Computed values

[r2SCAN+D3(BJ)] Sr4SSe3 in R-3m: unit cell volume (hexagonal axes) = 707.8 Å³, number of atoms in the cell = 24
[DFT-LDA] Sn2Cd2AsP3 in C2: cell volume (16 atoms) = 400.3 Å³
[r2SCAN+rVV10] BiSnRb in P63mc: volume of the conventional unit cell (Z = 2) = 240.5 Å³
[SevenNet-l3i5 (machine-learned potential)] ZnCu in R-3m: unit cell volume (hexagonal axes, Z = 3) = 79.42 Å³
[DFT (r2SCAN)] InKF3 in P-1: cell volume = 191.3 Å³, number of formula units Z = 2
[DFT (r2SCAN)] SnPd2Er in Fm-3m: unit cell volume (16 atoms) = 300.6 Å³
[rigid-ion Morse (force field)] ZnCa4O5 in I4: unit-cell volume (Z = 2) = 256.9 Å³, volume per atom = 12.85 Å³
[DFT (PBEsol)] Ir2VTaO8 in Immm: unit cell volume (Z = 2) = 256.2 Å³